DFT results

an amorphous solid of 20.3% PbO, 5.2% Bi2O3, 4.9% Al2O3, 69.6% SiO2 by moles was studied in r2SCAN+rVV10 (remark: a learned potential made the glass), where its vibrational entropy S_vib at room temperature equals 2.24 k_B per atom and its zero-point energy equals 89.5 meV/atom.
Within PBEsol+DMFT, trigonal PdAuCuSn₂ (P3m1) is found to have a coefficient of the T-linear term in the electronic heat capacity of 3.905 mJ/(mol K²).
Within r2SCAN+rVV10, non-crystalline (ZnO)₀.₆₉₈(GeO₂)₀.₂₆(In₂O₃)₀.₀₄₂ (remark: a learned potential made the glass) is found to have a vibrational entropy S_vib at room temperature of 2.67 k_B per atom and a zero-point energy of 64.4 meV/atom.
Within DFT (r2SCAN), monoclinic Mg₄Ir₂In₅ (P2/m) is found to have a ΔE_hull of 71 meV/atom, a cohesion energy of 3.23 eV per atom, a density of states at the Fermi level of 0.38 per eV per atom, a γ_band of 9.7 mJ/(mol K²), a crystal density of 7.67 g/cm^3 and a SOC-corrected formation energy of -0.216 eV per atom.
Within DFT (r2SCAN), TaPd2 (Immm) is found to have a S_vib(50 K) of 11.1 J/(mol K), a S_vib(100 K) of 39.0 J/(mol K), a S_vib(200 K) of 82.2 J/(mol K), a S_vib(298 K) of 110.1 J/(mol K), a S_vib(600 K) of 161.4 J/(mol K) and a S_vib(1000 K) of 199.2 J/(mol K).
La2AgSnSe5 (Cmc21) was studied in r2SCAN+rVV10, where its ΔE_hull equals 97 meV/atom, its cohesion energy equals 4.57 eV per atom, its density of states at the Fermi level equals 0.34 per eV per atom, its γ_band equals 7.20 mJ/(mol K²), its crystal density equals 6.49 g/cm^3 and its SOC-corrected formation energy equals -1.394 eV per atom.
rhombohedral Pd₆Au₂BP (R3̄) was studied in DFT (r2SCAN), where its ΔE_hull equals 63 meV/atom, its cohesion energy equals 4.36 eV per atom, its density of states at the Fermi level equals 0.29 per eV per atom, its γ_band equals 6.9 mJ/(mol K²), its crystal density equals 11.8 g/cm^3 and its SOC-corrected formation energy equals -0.255 eV per atom.
Ti(TeO3)2 (P21/c) was studied in DFT (r2SCAN), where its isochoric heat capacity CV at T = 50 K equals 38.7 J/(mol K), its isochoric heat capacity CV at T = 100 K equals 81.0 J/(mol K), its isochoric heat capacity CV at T = 200 K equals 139.5 J/(mol K), its isochoric heat capacity CV at T = 298 K equals 171.9 J/(mol K), its isochoric heat capacity CV at T = 600 K equals 207.0 J/(mol K) and its isochoric heat capacity CV at T = 1000 K equals 217.8 J/(mol K).
tetragonal Mg₃Ga₂Sn (P4/mmm) was studied in DFT (r2SCAN), where its ΔE_hull equals 102 meV/atom, its cohesion energy equals 2.45 eV per atom, its density of states at the Fermi level equals 0.35 per eV per atom, its γ_band equals 4.98 mJ/(mol K²), its crystal density equals 4.52 g/cm^3 and its SOC-corrected formation energy equals -0.102 eV per atom.
monoclinic Hf₂Mn₇ (C2) was studied in DFT (r2SCAN), where its ΔE_hull equals 66 meV/atom, its cohesion energy equals 3.99 eV per atom, its density of states at the Fermi level equals 0.79 per eV per atom, its γ_band equals 16.74 mJ/(mol K²), its crystal density equals 8.80 g/cm^3 and its SOC-corrected formation energy equals -0.065 eV per atom.
CoCu2Ag2 (P3m1) (at 16 GPa) was studied in PBEsol+DMFT, where its coefficient of the T-linear term in the electronic heat capacity equals 83.55 mJ/(mol K²).
Within PBEsol+DMFT, tetragonal RhPb₂ (I4/mcm) is found to have a coefficient of the T-linear term in the electronic heat capacity of 3.867 mJ/(mol K²).
monoclinic InGa₃Al (C2/m) was studied in DFT (r2SCAN), where its ΔE_hull equals 96 meV/atom, its cohesion energy equals 2.81 eV per atom, its density of states at the Fermi level equals 0.35 per eV per atom, its γ_band equals 4.10 mJ/(mol K²) and its crystal density equals 5.77 g/cm^3.
tetragonal RuAgAs (P4/nmm) was studied in DFT (r2SCAN), where its ΔE_hull equals 83 meV/atom, its cohesion energy equals 4.15 eV per atom, its density of states at the Fermi level equals 0.21 per eV per atom, its γ_band equals 1.50 mJ/(mol K²) and its crystal density equals 9.27 g/cm^3.
tetragonal Zr₄NiIn (P4/mcc) (under 6 GPa) was studied in PBEsol+DMFT, where its coefficient of the T-linear term in the electronic heat capacity equals 16.362 mJ/(mol K²).
Within PBEsol+DMFT, RuCo2NiSi2 (P3m1) is found to have a coefficient of the T-linear term in the electronic heat capacity of 25.026 mJ/(mol K²).
Within DFT (r2SCAN), monoclinic Nb₄V₃Mo₄ (C2/m) is found to have a ΔE_hull of 70 meV/atom, a cohesion energy of 5.71 eV per atom, a density of states at the Fermi level of 0.92 per eV per atom, a γ_band of 23.8 mJ/(mol K²) and a crystal density of 8.68 g/cm^3.
Within DFT (r2SCAN), monoclinic MgIr₂Cu (C2/m) is found to have a ΔE_hull of 122 meV/atom, a cohesion energy of 5.09 eV per atom, a density of states at the Fermi level of 0.74 per eV per atom, a γ_band of 7.00 mJ/(mol K²), a crystal density of 13.95 g/cm^3 and a SOC-corrected formation energy of -0.145 eV per atom.
Within r2SCAN, harmonic, at constant volume, Ag2HgSiSe4 (I-42m) is found to have a harmonic heat capacity at 298 K by r2SCAN of 188.8 J/(mol K).
Within PET-MAD, harmonic, on a structure that the potential relaxed and DFT didn't, hexagonal Zn₃BN₃ (P6₃/m) is found to have an upper-to-lower edge frequency ratio of the lowest phonon band gap (machine-learning potential, 1 if no gap) of 1.47, a zero-point energy from a machine-learned potential of 83.7 meV/atom and a vibrational entropy at 298 K from a machine-learning potential of 131.6 J/(mol K).
orthorhombic Sr₄Ni₃P (Pmm2) was studied in PBEsol+DMFT, where its coefficient of the T-linear term in the electronic heat capacity equals 13.280 mJ/(mol K²).
orthorhombic Pt₇Ni₅ (Pmm2) (biaxially strained by +1% in the (010) plane) was studied in PBEsol+DMFT, where its coefficient of the T-linear term in the electronic heat capacity equals 97.10 mJ/(mol K²).
orthorhombic Co₂Rh₃Pt₂ (Cmmm) was studied in DFT (r2SCAN), where its ΔE_hull equals 73 meV/atom, its cohesion energy equals 5.31 eV per atom, its density of states at the Fermi level equals 0.98 per eV per atom, its γ_band equals 16.10 mJ/(mol K²), its crystal density equals 14.06 g/cm^3 and its SOC-corrected formation energy equals 0.001 eV per atom.
orthorhombic BaCuInS₃ (Cmcm) was studied in r2SCAN, harmonic, where its r2SCAN first phonon gap ω_top/ω_bottom (no gap = 1) equals 1, its r2SCAN-calculated energy of zero-point motion equals 28.8 meV/atom and its vibrational entropy S_vib at 298 K (r2SCAN) equals 220.8 J/(mol K).
Within DFT (r2SCAN), monoclinic La₈CoRuIr₂ (P2/m) is found to have a ΔE_hull of 47 meV/atom, a cohesion energy of 5.13 eV per atom, a density of states at the Fermi level of 0.73 per eV per atom, a γ_band of 20.8 mJ/(mol K²), a crystal density of 7.07 g/cm^3 and a SOC-corrected formation energy of -0.387 eV per atom.
Within DFT-LDA, cubic MgY₂Al (Fm3̄m) is found to have a lowest zone-centre optic mode frequency (negative when imaginary) of 160.6 cm-1, a coefficient of linear expansion at room temperature averaged over the three principal axes of 11.42 ×10⁻⁶ K⁻¹, a Grüneisen coefficient at a temperature of 300 K of 1.246, an isobaric heat capacity Cp at room temperature of 96.60 J/(mol K) and an absolute entropy at 298.15 K of 134.48 J/(mol K).
tetragonal In₂GaAlSb₄ (P4̄m2) was studied in DFT (PBEsol), where its lowest zone-centre optic mode frequency (negative when imaginary) equals 38.71 cm-1, its coefficient of linear expansion at room temperature averaged over the three principal axes equals 5.392 ×10⁻⁶ K⁻¹, its Grüneisen coefficient at a temperature of 300 K equals 0.615, its isobaric heat capacity Cp at room temperature equals 190.72 J/(mol K) and its absolute entropy at 298.15 K equals 322.00 J/(mol K).
Within DFT (r2SCAN), Ag₂Ga (Ag → Cu substitution at 4 of 18 Ag sites) is found to have a relative formation volume of -7.11 %, an enthalpy of formation of 0.00133 eV/atom and an energy above the convex hull of competing phases of 0.037 eV/atom.
Within PBEsol+DMFT, Mn2Fe3Al3 (Immm) is found to have a coefficient of the T-linear term in the electronic heat capacity of 17.744 mJ/(mol K²).
Within r2SCAN, harmonic, at constant volume, tetragonal CaNiRuGe₂ (I4̄m2) is found to have a harmonic heat capacity at 298 K by r2SCAN of 116.0 J/(mol K).
Within DFT (r2SCAN), rhombohedral ScPtAl₄Ge₂ (R3̄m) is found to have a ΔE_hull of 0.0 meV/atom, a cohesion energy of 4.65 eV per atom, a density of states at the Fermi level of 0.21 per eV per atom, a γ_band of 3.92 mJ/(mol K²), a crystal density of 5.52 g/cm^3 and a SOC-corrected formation energy of -0.672 eV per atom.
Within r2SCAN+rVV10, orthorhombic RbTbCdTe₃ (Cmcm) is found to have an isochoric heat capacity CV at T = 50 K of 88.8 J/(mol K), an isochoric heat capacity CV at T = 100 K of 127.8 J/(mol K), an isochoric heat capacity CV at T = 200 K of 143.4 J/(mol K), an isochoric heat capacity CV at T = 298 K of 147.0 J/(mol K), an isochoric heat capacity CV at T = 600 K of 148.8 J/(mol K) and an isochoric heat capacity CV at T = 1000 K of 149.4 J/(mol K).